Task: estimate the r²SCAN result for Nb3P6TeO24 (R3, no. 146).
Answer: energy above the convex hull 14 meV/atom, cohesion energy 5.65 eV/atom, crystallographic density Dx 3.29 g cm⁻³ and formation energy with SOC -2.406 eV/atom

Task: estimate the r2SCAN+rVV10 result for UAsSe4 (P2/m, no. 10).
Answer: energy above the convex hull 104 meV/atom, cohesion energy 4.05 eV/atom, crystallographic density Dx 6.32 g cm⁻³ and formation energy with SOC -0.760 eV/atom

Task: estimate the r²SCAN result for Ra6EuCl2F12 (P-6).
Answer: energy above the convex hull 16 meV/atom, cohesion energy 5.06 eV/atom, crystallographic density Dx 6.94 g cm⁻³ and formation energy with SOC -3.907 eV/atom

Q: What does r²SCAN give for AuSbOS (P2_1, no. 4)?
A: The energy above the convex hull is 49 meV/atom, the cohesion energy is 3.58 eV/atom, the crystallographic density Dx is 6.34 g cm⁻³ and the formation energy with SOC is -0.627 eV/atom.

Task: estimate the r2SCAN+rVV10 result for Li2AgScBr6 (R3, no. 146).
Answer: energy above the convex hull 19 meV/atom, cohesion energy 3.50 eV/atom and crystallographic density Dx 4.32 g cm⁻³

Q: What does r2SCAN+rVV10 give for Li2CuTaSe4 (P-42m, no. 111)?
A: The energy above the convex hull is 38 meV/atom, the cohesion energy is 4.25 eV/atom, the crystallographic density Dx is 4.48 g cm⁻³ and the formation energy with SOC is -0.937 eV/atom.

Task: estimate the r2SCAN+U+rVV10 result for Hg3VO2F6 (C2/m, no. 12).
Answer: energy above the convex hull 0.0 meV/atom, crystallographic density Dx 7.87 g cm⁻³ and formation energy with SOC -1.885 eV/atom

Q: What does r²SCAN give for LaBi3Ti3O12 (Pc, no. 7)?
A: The energy above the convex hull is 0.0 meV/atom, the cohesion energy is 5.75 eV/atom, the crystallographic density Dx is 7.50 g cm⁻³ and the formation energy with SOC is -2.570 eV/atom.

Q: What does r2SCAN+rVV10 give for SrBiS3 (P212121)?
A: The energy above the convex hull is 0.0 meV/atom, the cohesion energy is 3.99 eV/atom, the crystallographic density Dx is 5.22 g cm⁻³ and the formation energy with SOC is -1.190 eV/atom.

Q: What does r2SCAN+rVV10 give for K4OI2 (I4/mmm, no. 139)?
A: The energy above the convex hull is 0.0 meV/atom, the cohesion energy is 2.88 eV/atom, the crystallographic density Dx is 3.00 g cm⁻³ and the formation energy with SOC is -1.518 eV/atom.

Task: estimate the r²SCAN result for Tl2PbCuF6 (P-1, no. 2).
Answer: energy above the convex hull 47 meV/atom, cohesion energy 3.67 eV/atom, crystallographic density Dx 7.67 g cm⁻³ and formation energy with SOC -1.983 eV/atom

Q: What does r2SCAN+rVV10 give for ordered PuOBr0.5Cl0.5 (P4mm, no. 99)?
A: The energy above the convex hull is 0.0 meV/atom, the cohesion energy is 5.70 eV/atom, the crystallographic density Dx is 9.23 g cm⁻³ and the formation energy with SOC is -3.026 eV/atom.

Task: estimate the r²SCAN result for LiScNpS4 (Imma).
Answer: energy above the convex hull 29 meV/atom, cohesion energy 5.05 eV/atom, crystallographic density Dx 4.25 g cm⁻³ and formation energy with SOC -1.933 eV/atom

Task: estimate the r2SCAN+rVV10 result for Cs2SiSeS2 (C2/m, no. 12).
Answer: energy above the convex hull 0.0 meV/atom, cohesion energy 3.84 eV/atom and crystallographic density Dx 3.60 g cm⁻³

Q: What does r2SCAN+rVV10 give for RbErSeS (R3m) (remark: 4f levels left out)?
A: The energy above the convex hull is 6 meV/atom and the crystallographic density Dx is 5.43 g cm⁻³.

Q: What does r²SCAN give for LaRuSbO6 (P312)?
A: The energy above the convex hull is 37 meV/atom, the cohesion energy is 5.39 eV/atom, the crystallographic density Dx is 6.09 g cm⁻³ and the formation energy with SOC is -2.078 eV/atom.

Task: estimate the r²SCAN result for CsHoW2O8 (P-3m1, no. 164) (remark: 4f levels left out).
Answer: energy above the convex hull 14 meV/atom, crystallographic density Dx 5.14 g cm⁻³ and formation energy with SOC -2.729 eV/atom

Q: What does r2SCAN+rVV10 give for FrYMnSe3 (Cmcm, no. 63)?
A: The energy above the convex hull is 0.0 meV/atom, the crystallographic density Dx is 5.41 g cm⁻³ and the formation energy with SOC is -1.677 eV/atom.

Q: What does r2SCAN+rVV10 give for CsAgAsSe3 (C2/m, no. 12)?
A: The energy above the convex hull is 47 meV/atom, the cohesion energy is 3.02 eV/atom and the crystallographic density Dx is 5.05 g cm⁻³.

Task: estimate the r2SCAN+U result for FeScF6 (R-3).
Answer: energy above the convex hull 8 meV/atom and crystallographic density Dx 3.18 g cm⁻³

Task: estimate the r²SCAN result for Na3OsN2 (P2_1/c, no. 14).
Answer: energy above the convex hull 49 meV/atom, cohesion energy 3.65 eV/atom, crystallographic density Dx 4.71 g cm⁻³ and formation energy with SOC -0.153 eV/atom

Q: What does r2SCAN+rVV10 give for KGa2UCl8 (P2/m, no. 10)?
A: The energy above the convex hull is 213 meV/atom, the cohesion energy is 3.58 eV/atom, the crystallographic density Dx is 3.04 g cm⁻³ and the formation energy with SOC is -1.633 eV/atom.

Task: estimate the r2SCAN+U+rVV10 result for Mn3SBr7 (P3).
Answer: energy above the convex hull 180 meV/atom and crystallographic density Dx 4.45 g cm⁻³

Q: What does r2SCAN+rVV10 give for LiGa4I5 (I4)?
A: The energy above the convex hull is 109 meV/atom, the cohesion energy is 2.58 eV/atom, the crystallographic density Dx is 4.62 g cm⁻³ and the formation energy with SOC is -0.468 eV/atom.